Calculated properties

Calculations on hexagonal GeS in P63mc, hexagonal with r2SCAN+rVV10 yield a nearest neighbours (Ge–S) of 2.42 Å.

With r2SCAN+rVV10, we obtain for tetragonal Zn5In2Te8 in I-4m2, tetragonal (remark: without LO-TO splitting) a highest zone-center phonon frequency of 210 cm-1.

With DFT (r2SCAN), we obtain for FePd6Sn in P4/mmm a resistivity times mean free path along worst axis of 21.8 ×10⁻¹⁶ Ω m².

With DFT (r2SCAN), we obtain for rhombohedral Pd2AuSi4 in R-3m, rhombohedral a states at the Fermi level per eV per atom of its element (Pd 4d) of 0.13, a states at the Fermi level per eV per atom of its element (Au 5d) of 0.11 and a states at the Fermi level per eV per atom of its element (Si 3p) of 0.30.

With r2SCAN+rVV10 with HSE06 band edges, we obtain for monoclinic ScAl3N4(010) [wurtzite (11-20)] on top of perovskite KMgH3(110) a valence offset (film less substrate) of -0.57 eV and a conduction offset (film less substrate) of 0.86 eV.

Calculations on tetragonal Ra2TiSi2O8 in P4bm, tetragonal (temperature: 300) with DFT (r2SCAN) yield a lattice thermal conductivity in its best direction at 300 K by the Boltzmann equation in r2SCAN of 1.85 W/(m K), a mean lattice thermal conductivity with one isotope of each element at 300 K by the Boltzmann equation in r2SCAN of 1.58 W/(m K), a share of the heat-carrying phonons' scattering that is by four-phonon collisions at 300 K by the Boltzmann equation in r2SCAN of 14.8 %, a free path beyond which half of the heat is carried at 300 K by the Boltzmann equation in r2SCAN of 2.5 nm, a lattice thermal conductivity along a at 300 K by the Boltzmann equation in r2SCAN of 1.85 W/(m K) and a lattice thermal conductivity along b at 300 K by the Boltzmann equation in r2SCAN of 1.85 W/(m K).

Calculations on rhombohedral SrPdBi2O6 in R3, rhombohedral with hybrid DFT (HSE06) (remark: doubtful: it includes the strain energy of another functional's geometry) yield a formation energy of -1.2 eV/atom.

With hybrid DFT (HSE06), we obtain for the (11-20) surface of TiSe in P-6m2 (10.1 Å film) a density of states within about 0.2 eV of the Fermi level of 0.214 states/eV per atom.

With DFT (r2SCAN), we obtain for hexagonal V2Mn12P7 in P-6, hexagonal a log moment slope with log volume of 1.34 and a hydrostatic bulk modulus of 130 GPa.

With DFT (r2SCAN), we obtain for trigonal Ba3La2Ti2Nb2O15 in P-3m1, trigonal a nearest neighbours (Nb–O) of 1.87 Å, a nearest neighbours (Ti–O) of 1.95 Å, a nearest neighbours (La–O) of 2.52 Å and a nearest neighbours (Ba–O) of 2.78 Å.

With r2SCAN+rVV10, we obtain for trigonal Cs3Cd2PuCl9 in P-3m1, trigonal a formation energy of -2.0 eV/atom.

With G0W0 from r2SCAN (with r2SCAN's spin-orbit coupling added), we obtain for triclinic Ca2MoO5 in P1, triclinic a computed least direct gap by G0W0 with spin-orbit coupling of 4.70 eV and a computed excess of the least direct gap over the band gap by G0W0 with spin-orbit coupling of 0.05 eV.

With hybrid DFT (HSE06), we obtain for tetragonal Na2ZnSnTe4 in I-4, tetragonal a mean electron effective mass of 0.27 m_e.

Calculations on tetragonal MoZrCrRu in P4mm, tetragonal with hybrid DFT (HSE06) yield a formation energy of 0.1 eV/atom.

With r2SCAN+rVV10, we obtain for NaGdTeS in R3m a band centre from the valence band top (filled shells, Te 5p) of -1.63 eV, an electrons per atom (filled shells, S 3p) of 4.9 and a band centre from the valence band top (filled shells, S 3p) of -2.76 eV.

With DFT (r2SCAN), we obtain for monoclinic Y2AuGe2 in C2/m, monoclinic a states at Fermi level with spin-orbit coupling of 0.49 per eV per atom.